{"compound": "Ba2SrTeO6", "space_group": "#148", "system": "point defect V_{Sr}", "method": "r2SCAN with HSE06 band edges", "zero phonon line (electron capture at charge -1) [eV]": 3.93, "relaxation energy (electron capture at charge -1) [eV]": 1.45, "mean phonon energy (electron capture at charge -1) [meV]": 50, "lower bound on the Huang Rhys factor (electron capture at charge -1)": 29.1, "classical barrier to nonradiative capture (electron capture at charge -1) [eV]": 1.06, "emission peak if radiative (electron capture at charge -1) [eV]": 2.48}
{"compound": "C16H8F4N2S2", "space_group": "#14", "system": "point defect V_{N}", "method": "r2SCAN+rVV10 with HSE06 band edges", "zero phonon line (hole capture at charge -1) [eV]": 2.73, "relaxation energy (hole capture at charge -1) [eV]": 0.42, "mean phonon energy (hole capture at charge -1) [meV]": 94, "classical barrier to nonradiative capture (hole capture at charge -1) [eV]": 3.20, "emission peak if radiative (hole capture at charge -1) [eV]": 2.31, "emission width at 300 K (hole capture at charge -1) [eV]": 0.48}
{"compound": "WMoS4", "space_group": "P-6m2", "system": "Re on Mo's site", "method": "r2SCAN+rVV10 with HSE06 band edges", "zero phonon line (hole capture at charge 0) [eV]": 0.91, "relaxation energy (hole capture at charge 0) [eV]": 0.19, "mean phonon energy (hole capture at charge 0) [meV]": 24, "lower bound on the Huang Rhys factor (hole capture at charge 0)": 8.0, "classical barrier to nonradiative capture (hole capture at charge 0) [eV]": 0.69, "emission peak if radiative (hole capture at charge 0) [eV]": 0.72}
{"compound": "rutile SnO2", "space_group": "#136", "system": "point defect Se_{O}", "method": "r2SCAN with HSE06 band edges", "zero phonon line (hole capture at charge 0) [eV]": 1.48, "relaxation energy (hole capture at charge 0) [eV]": 0.63, "mean phonon energy (hole capture at charge 0) [meV]": 49, "lower bound on the Huang Rhys factor (hole capture at charge 0)": 13.0, "classical barrier to nonradiative capture (hole capture at charge 0) [eV]": 0.29, "emission peak if radiative (hole capture at charge 0) [eV]": 0.85}
{"compound": "MgS", "space_group": "#160", "system": "point defect N_{S}, 3a site at (0, 0, 0.08)", "method": "r2SCAN with HSE06 band edges", "zero phonon line (electron capture at charge 0) [eV]": 3.16}
{"compound": "LiTaF6", "space_group": "R-3", "system": "F vacancy", "method": "r2SCAN with HSE06 band edges", "zero phonon line (hole capture at charge 0) [eV]": 6.74, "relaxation energy (hole capture at charge 0) [eV]": 1.80, "mean phonon energy (hole capture at charge 0) [meV]": 51, "lower bound on the Huang Rhys factor (hole capture at charge 0)": 35.1, "classical barrier to nonradiative capture (hole capture at charge 0) [eV]": 3.41, "emission peak if radiative (hole capture at charge 0) [eV]": 4.95}
{"compound": "scheelite-type LaAsO4", "system": "point defect V_{As}", "method": "r2SCAN with HSE06 band edges", "remark": "further charges may be stable", "zero phonon line (electron capture at charge 0) [eV]": 3.28, "classical barrier to nonradiative capture (electron capture at charge 0) [eV]": 0.00}
{"compound": "Cd3ZnTe4", "space_group": "P-43m", "system": "Te vacancy", "method": "r2SCAN+rVV10 with HSE06 band edges", "zero phonon line (hole capture at charge -2) [eV]": 1.30, "relaxation energy (hole capture at charge -2) [eV]": 0.18, "mean phonon energy (hole capture at charge -2) [meV]": 17, "classical barrier to nonradiative capture (hole capture at charge -2) [eV]": 1.79, "emission peak if radiative (hole capture at charge -2) [eV]": 1.12, "emission width at 300 K (hole capture at charge -2) [eV]": 0.23}